Computed values

At the PBEsol with the coupling to phonons level, cubic Nb<sub>4</sub>C<sub>3</sub>N [#221] shows a linear specific heat coefficient of 16.47 mJ/(mol K²).
At the PBEsol with the coupling to phonons level, La7Rh5 [Cm] shows a linear specific heat coefficient of 33.39 mJ/(mol K²).